Computed values

tetragonal Pb4SnSeTe4 (P4mm, #99); LDA; volume of the conventional unit cell: 290.0 Å³; number of formula units Z: 1
monoclinic Pb2CdTeO6 (P2_1/c, #14); GGA-PBE; volume of the conventional unit cell: 294.6 Å³; number of atoms in the cell: 20